Calculated properties

formula	symmetry	case	functional	remark	result	observed
orthorhombic YF3	-	-	revPBE+D3	-	calculated Eg (direct) 7.76 eV	-
ordered In0.5Ga0.5O	#46	(121) slab	r2SCAN	-	specific surface energy 0.57 J/m2	-
ZrNb5	Cmmm	-	r2SCAN	-	C44 13.0 GPa; C55 63.3 GPa; C66 11.3 GPa	-
InGa4AlAs6	#156	-	PET-MAD-S 1.6 (machine-learned potential)	-	elastic tensor component C44 30.21 GPa; Hill-averaged Poisson ratio 0.255; HV (empirical estimate) 5.553 GPa; speed of sound (longitudinal, polycrystalline) 4.698 km s⁻¹; aggregate shear-wave velocity VS 2.695 km s⁻¹; Debye temperature derived from elastic moduli 309.9 K	-
Sc2ZrGa	#123	-	optB86b-vdW	-	near-Fermi-level density of states (DOS, window half-width ≈ 0.2 eV) 0.968 states/eV per atom; mean Fermi speed 2.795 10⁵ m/s	-
Chevrel phase TmMo6Se8	-	-	r2SCAN	-	Bader volume averaged over Tm sites 16.2 Å³; Bader volume averaged over Mo sites 14.1 Å³; Bader volume averaged over Se sites 25.6 Å³	-
Mg5BeNiS8	#71	-	r2SCAN	doubtful	electron effective mass m* 0.51 mₑ	-
Ca3Te2Se	Immm	-	r2SCAN and r2SCAN+rVV10	-	high-frequency dielectric constant 5.69; ε0 − ε∞ 6.00; refraction index 2.39; double refraction 0.005; R (below Eg) 0.167; electronic polarisability 26.1 Å³ per formula unit	-
Ir5BeGa4	#123	-	r2SCAN	-	zz component of the Be electric-field-gradient tensor in its principal axis system 0.04 ×10²¹ V/m²	-
CuMgO2	#65	-	HSE06	-	largest sphere-integrated Cu moment magnitude 0.40 μ_B	-
Ca3Zn3In8	Immm	-	r2SCAN	-	maximum ρλ over the transport axes 21.6 ×10⁻¹⁶ Ω m²	-
CsInBr2	#15	-	HSE06	doubtful: it relaxed to a cell whose proportions differ from the given one's by over 8%	formation energy per atom -1.36 eV atom⁻¹	-
Cs2CaPuO6	#225	-	r2SCAN	-	m*_DOS (electrons) 45 mₑ; effective density of states in the conduction band at 300 K 7.5e+21 cm⁻³; energy separation between the two lowest conduction bands 1.01 eV; effective mass of holes 10 mₑ; hole density-of-states effective mass 38 mₑ; effective valence band density of states (300 K) 5.8e+21 cm⁻³	-
KLiTe	#187	-	HSE06	-	calculated minimum direct band gap 2.973 eV	-
La2AgGaS5	#36	-	r2SCAN	-	frequency ω of the strongest infrared-active mode 201 cm⁻¹; intensity of the strongest IR band 818 km/mol; IR intensity summed over all modes 4217 km/mol; highest polar longitudinal optical phonon frequency 375 cm⁻¹	-
Ca2Au7Al12	P-3	-	r2SCAN	-	maximum ρλ over the transport axes 19.9 ×10⁻¹⁶ Ω m²	-
MnGaNO	#29	-	PBE0	not the ground state	highest spin magnetic moment among all atomic sites 4.516 μ_B; median optical transition energy 9.642 eV	-
SrMgP3O2N5	#14	Li_{Mg} defect, in the growth that favours it most	r2SCAN with HSE06 band edges	further charges may be stable	defect formation energy E^f for a mid-gap Fermi level 0.04 eV	-
ZnBeSe2	#160	-	HSE06	-	calculated band gap 3.33 eV	-
NbV2Mn3	#123	-	r2SCAN	-	ε2^inter(3 eV) 19; ε2^inter(5 eV) 10	-
Ta2CrCo	#225	on the lattice of Ta2CrRu	PBEsol	-	near-Fermi-level density of states (DOS, window half-width ≈ 0.2 eV) 0.666 states/eV per atom; mean Fermi speed 3.201 10⁵ m/s; spin polarisation of the electronic states near the Fermi level 56.07 %; highest spin magnetic moment among all atomic sites 1.021 μ_B	-
Ca5Ga6O14	#36	Ca_{Ga} defect, site 8b at 0.24 0.1 0.27	HSE06	further charges may be stable	(0/-1) charge transition level above the VBM 0.97 eV; (0/-1) charge transition level below the CBM 3.94 eV	-
RaUO4	#57	-	r2SCAN	-	energy above the convex hull 0.0 meV/atom; cohesive energy 6.44 eV atom⁻¹; theoretical density 8.63 g/cm3; formation enthalpy with spin-orbit coupling -3.429 eV atom⁻¹	-
rutile TiO2	#136	-	HSE06	-	calculated band gap 3.43 eV	band gap 3.0 eV (rutile, direct)